Calculated properties

## EuGa2O7B2 [C2]
r²SCAN results
average Bader volume of Eu: 18.3 Å^3
average Bader volume of Ga: 9.2 Å^3
average Bader volume of B: 1.7 Å^3
average Bader volume of O: 17.0 Å^3

## Sr2InSbO6 [P21/c]
r²SCAN results
unsigned quadrupole coupling constant (QCC) of In: 16.2 MHz
maximum indium nuclear quadrupole resonance (NQR) frequency: 2.69 MHz
Sb-site Vzz: 0.73 ×10²¹ V/m²
ηQ(Sb): 0.31
unsigned quadrupole coupling constant (QCC) of Sb: 9.64 MHz
maximum antimony nuclear quadrupole resonance (NQR) frequency: 2.84 MHz

## intermetallic HfInBi2 [R-3m]
r²SCAN+rVV10 results
bare Drude plasma energy: 5.90 eV
smallest principal Drude plasma energy ħω_p: 1.33 eV
lowest-energy plasmon: 14.25 eV
quasi-static Q_LSPR (−ε1/ε2) at 633 nm: 0.23
percentage of solar radiation absorbed by an opaque slab: 35 %
luminous transmittance T_lum for a 10 nm thin film: 19 %

## orthorhombic InLaO3 [Pnma], Cl_O center, 4c position, (x, y, z) = (0.46, 0.25, 0.61), growth chemical potentials minimizing the defect's E_form
r²SCAN with HSE06 band edges results
formation energy ΔEf with the Fermi level at the center of the bandgap: 1.79 eV

## C6H12Ga4O18P6 [P-1]
r²SCAN+rVV10 results
energy above the ground-state hull: 9 meV atom⁻¹
E_coh per atom: 4.90 eV/atom
calculated density: 2.83 g cm⁻³

## O71.43Nb28.57 glass, O_i center, averaged over sites
HSE results
remark: this method failed its lab check; a learned potential made the glass
(+/0) CTL above the VBM: 1.71 eV
(+/0) CTL below the CBM: 2.60 eV
(0/-) CTL above the VBM: 2.65 eV
(0/-) CTL below the CBM: 1.66 eV
(-/2-) CTL above the VBM: 1.39 eV
(-/2-) CTL below the CBM: 2.92 eV

## CaCrPa2O8 (calcium chromium protactinium oxide) [Cmmm]
r²SCAN results
net magnetization: 0.0 μB per atom

## intermetallic V6MoAl [Pm-3]
r²SCAN results
V 3d orbital occupancy per atom: 4.0
barycentre of the filled part of the V 3d band referenced to the Fermi energy: -1.45 eV
Mo 4d orbital occupancy per atom: 5.5
barycentre of the filled part of the Mo 4d band referenced to the Fermi energy: -2.27 eV
Al 3p orbital occupancy per atom: 2.6
barycentre of the filled part of the Al 3p band referenced to the Fermi energy: -2.71 eV

## intermetallic Ni2Co4Al3 [P-3m1]
r²SCAN results
K0: 172 GPa

## Ti6Sn2As [P-62m]
r²SCAN results
ħω_p: 2.1 eV
root-mean-square Fermi velocity: 0.27 ×10⁶ m/s
ħω_ln: 19 meV
α²F(ω)/ω-weighted RMS phonon energy: 24 meV
electron-phonon coupling constant λ times mean square phonon energy: 110 meV²
energy below which phonons contribute 50% of the EPC constant λ: 24 meV

## D024 Pd3Hf [P63/mmc], conduction electrons
HSE06+SOC results
Seebeck coefficient S at T = 900 K and doping concentration 1e+18 cm⁻³: 6 uV/K
Seebeck coefficient S at T = 900 K and doping concentration 1e+19 cm⁻³: 6 uV/K
Seebeck coefficient S at T = 900 K and doping concentration 1e+20 cm⁻³: 6 uV/K
Seebeck coefficient S at T = 900 K and doping concentration 1e+21 cm⁻³: 7 uV/K

## Ga7Sn [I4/mmm]
r²SCAN results
volume-specific absorption cross-section σ_abs/V of a small sphere in H₂O (400–700 nm): 2.4 μm²/μm³
volume-specific absorption cross-section σ_abs/V of a small sphere in H₂O (700–1350 nm): 0.88 μm²/μm³

## Sr2Ti6O13 (strontium titanium oxide) [C2/m], (100)-oriented surface, O-terminated, with Sr beneath, from the bulk band edges
HSE results
surface EA: 3.2 eV

## VO (vanadium oxide) [I-4m2]
r²SCAN results
maximum spin magnetic moment on a single atom: 1.687 Bohr magnetons

## Cd2SnSe4 [I-4]
full matrix elements in PBEsol, on HSE06's bands results
hole mobility μh (full matrix elements): 67 cm²/(V s)

## Rb2AgCrS4 [Fddd]
r²SCAN+rVV10 shifted to the HSE06 gap results
static refractive index n(0): 2.31
high-frequency relative permittivity: 5.36
n(589 nm): 2.44
long-wavelength Δn: 0.400
optical anisotropy Δn (589 nm): 0.485
E_onset (direct absorption, α = 1/μm): 1.40 eV